First-principles data

Ag4AuRu3(SO4)8 (space group P-1); r²SCAN; volume of the unit cell (Z = 1): 627.8 Å³
Co3RuLi4O8 (space group R-3m); GGA-PBE; unit cell volume (hexagonal axes, 48 atoms): 413.6 Å³
SnGa2I6 (space group R3); SevenNet-0+D3(BJ) (machine-learned potential); conventional cell volume (hexagonal axes, Z = 3): 1061 Å³; volume per atom: 39.30 Å³
AlPd7 (space group I4/mmm); r²SCAN; unit cell volume: 235.8 Å³; number of formula units Z: 2
W7Ge (space group P4/mmm); r²SCAN; unit-cell volume (Z = 1): 125.4 Å³
CuRbO2 (space group Cmcm); r²SCAN; cell volume: 310.9 Å³; number of formula units Z: 4
Ga5ZnY (space group P4/mmm); BEEF-vdW; unit-cell volume (7 atoms): 139.9 Å³; volume per atom: 19.99 Å³
Si4O10 (space group P1); r²SCAN+rVV10; volume of the unit cell (14 atoms): 197.8 Å³